Within r2SCAN+rVV10, C32H16GeI2N8 (space group P-1, No. 2) is found to have an E_hull of 220 meV/atom, a cohesive energy of 5.54 eV/atom, a mass per unit volume of 2.07 g cm⁻³ and a formation energy per atom including spin-orbit coupling of 0.040 eV/atom.

Na2CuGaF6 (space group C2/m, No. 12) was studied in DFT (PBEsol) (remark: without LO-TO splitting), where its maximum zone-center phonon frequency (no LO-TO splitting) equals 573 cm⁻¹.

Ni6AgSb (space group P-6m2) was studied in SevenNet-l3i5 (machine-learned potential), where its V/N equals 12.7 Å^3/atom.

Within r2SCAN+rVV10, Ba2TiTe4 (space group P21/m, No. 11) is found to have a me* of 1.80 m_e.

Ba2SrCaAu (space group P4/mmm) was studied in r2SCAN meta-GGA, where its unscreened Drude plasma frequency ħω_p equals 2.44 eV, its smallest principal Drude plasma energy ħω_p equals 2.29 eV, its lowest-energy plasmon equals 3.80 eV, its width Δ(ħω) of the transparency band above the plasmon equals 0.00 eV, its LSPR quality factor −ε′/ε″ (λ = 633 nm) equals 1.3 and its solar absorptance αs (opaque) equals 37 %.

wurtzite CdSe (space group P63mc) was studied in r2SCAN with spin–orbit coupling (remark: The undoped crystal's own electrons and holes change the coefficient by 10 μV/K or more up to 10¹⁸ per cm³ at 900 K, and the second set's often at heavier doping and lower temperature too. Those values hang on the gap, and on giving electrons and holes the same relaxation time. r2SCAN usually makes a gap too narrow. HSE06 gives these bands a gap of 1.45 eV), where its thermopower S (undoped, a direction, 600 K) equals -684 uV/K, its thermopower S (undoped, a direction, 900 K) equals -454 uV/K, its c-axis Seebeck coefficient αc (undoped, T = 600 K) equals -719 uV/K and its c-axis Seebeck coefficient αc (undoped, T = 900 K) equals -476 uV/K.

Holes in CaPbO3 (space group Pnma) was studied in r2SCAN with spin–orbit coupling (remark: The undoped crystal's own electrons and holes change the coefficient by 10 μV/K or more up to 10¹⁸ per cm³ at 900 K, and the second set's often at heavier doping and lower temperature too. Those values hang on the gap, and on giving electrons and holes the same relaxation time. r2SCAN usually makes a gap too narrow. HSE06 gives these bands a gap of 1.70 eV), where its (PF/τ)_max (300 K) equals 24 ×10¹⁰ W/(m K² s) and its (PF/τ)_max (600 K) equals 39 ×10¹⁰ W/(m K² s).

GeN (space group R-3, No. 148) was studied in r2SCAN meta-GGA, where its computed minimum direct band gap equals 2.63 eV.